Er₂Si₂O₇ (space group C2/m, monoclinic); r²SCAN; stiffness coefficient c11 328 GPa; stiffness coefficient c12 97.2 GPa; stiffness coefficient c13 118 GPa; stiffness coefficient c22 213 GPa; stiffness coefficient c23 130 GPa; stiffness coefficient c33 220 GPa
EuFr₂P₂O₇ (space group C2/c, monoclinic); r²SCAN+U; mean atomic spin moment of europium including its induced spin density 6.99 μ_B
Ba2In2O5 (space group Ima2); r²SCAN shifted to the HSE06 gap; calculated absorption onset relative to the band gap 0.80 eV; absorption threshold for vertical transitions at α = 10 μm⁻¹ 3.85 eV; α_dir(589 nm) 0.00 per μm; η_max of an ideal 0.5 μm thick solar cell (direct transitions only) 3.3 %
(001)-oriented ZnRh₂V surface (space group Pmmm, orthorhombic), outermost layer a half-occupied layer of Zn, subsurface Rh; r²SCAN; specific surface energy 2.0 J m⁻²
Ta₂Ca₂O₇ (space group C2/m, monoclinic), nickel-on-tantalum substitution (NiTa); r²SCAN with HSE06 band edges (remark: further charges may be stable); (-/2-) double acceptor level above the valence band 2.91 eV; (-/2-) double acceptor level below the conduction band 3.33 eV; (2-/3-) triple acceptor level above the valence band 5.08 eV; (2-/3-) triple acceptor level below the conduction band 1.17 eV
C₁₅H₁₃ClN₂S (space group P1̄, triclinic); r²SCAN+rVV10 shifted to the HSE06 gap; zero-frequency electronic refractive index 1.87; high-frequency dielectric constant ε∞ 3.50; refractive index at 589 nm 1.95; birefringence Δn at long wavelengths 0.519; birefringence at a wavelength of 589 nm 0.626; V-number 14
NaZn2GaO4 (space group I-42m), +2% biaxial strain in the (110) plane, other dimensions held; r²SCAN; lowest zone-center optical phonon frequency (negative if imaginary) 141.2 1/cm; average ε∞ 3.637; orientationally averaged refractive index in the long-wavelength limit 1.907
SnSrSc₂O₆ (space group R3, rhombohedral); SevenNet-0 (machine-learned potential) (remark: without LO-TO splitting); highest-frequency Γ mode without LO–TO splitting 639 1/cm